cubic lithium telluride (110) with a spinel magnesium orthogermanate (110) overlayer
functional: r2SCAN+rVV10 with HSE06 band edges
valence band offset Ev(film) − Ev(substrate): -3.54 eV
conduction band offset Ec(film) − Ec(substrate): -1.21 eV

FrAlS2 (C2/c, no. 15), in the FrGaS2 lattice
functional: DFT (r2SCAN)
mean nearest-neighbour (NN) spacing: 2.643 Å
average distance from the Al site to its 4 nearest neighbors: 2.266 Å